Calculated properties

Compound & Space group & Theory & Result \\
\hline
Cu9Al3Sn & P-43m & r2SCAN & cell volume V (Z = 4) 675.5 Å³ \\
SnHgCu2SSe3 & Amm2, #38 & PET-OMat-S (machine-learned potential) & cell volume V 792.5 Å³; number of atoms in the cell 32 \\
LiZnN & F-43m & r²SCAN+rVV10 & cell volume V (Z = 4) 114.1 Å³ \\
Ta3FePt & Cmme & r2SCAN & cell volume V (40 atoms) 653.8 Å³; volume per atom 16.34 Å³ \\
WScAs3 & I4/mmm, #139 & r²SCAN+rVV10 & cell volume V (Z = 4) 421.6 Å³ \\
Ga5Mg & C2/m, #12 & PBEsol & cell volume V (12 atoms) 214.1 Å³; volume per atom 17.84 Å³ \\
GaAlB2P4 & Pm & r2SCAN & cell volume V (8 atoms) 127.5 Å³ \\
KHI2 & I4/mcm, #140 & r²SCAN+D4 & cell volume V 545.5 Å³; number of atoms in the cell 16 \\